First-principles data

Crystal  Space group  System  Functional  Result
RaPuCl6  R-3, no. 148  -  hybrid DFT (HSE06)  calculated Eg^dir 2.93 eV
WMoSe4  P-6m2  (0001) surface, ending in Se over W, from the bulk band edges  r2SCAN+rVV10  surface ionization potential 5.09 eV